DFT results

Within DFT-PBEsol, Sr4TeSe3 [Pm-3m] is found to have a birefringence n_∥ − n_⊥ relative to the optic axis of 0.000.